## EuTiO3 [Pm-3m]
r²SCAN results
mean Bader basin volume (Eu): 16.6 Å³
mean Bader basin volume (Ti): 6.7 Å³
mean Bader basin volume (O): 12.0 Å³

## CaSb2Te4 [R-3m]
r2SCAN+rVV10 results
elongation of the equilibrium shape: 1
flatness of the equilibrium shape: 2.647
share of the equilibrium shape on its main form of face: 58 %
mean surface energy of the equilibrium shape: 0.27 J/m²
formation energy of a 5 nm particle: -0.515 eV per atom
sphericity of the equilibrium shape: 0.76

## RhSbP [P21/c]
r2SCAN + spin-orbit coupling results
remark: The undoped crystal's own electrons and holes change the coefficient by 10 μV/K or more up to 10¹⁸ per cm³ at 600 K and up to 10¹⁹ at 900 K, and the second set's often at heavier doping and lower temperature too. Those values hang on the gap, and on giving electrons and holes the same relaxation time. r2SCAN usually makes a gap too narrow. HSE06 gives these bands a gap of 0.71 eV
undoped conductivity over relaxation time (300 K): 0.00019 ×10¹⁸ per Ω m s
undoped conductivity over relaxation time (600 K): 0.089 ×10¹⁸ per Ω m s
undoped conductivity over relaxation time (900 K): 0.95 ×10¹⁸ per Ω m s

## LaScS2 [R3m]
r²SCAN results
formation energy: -2.19 eV/atom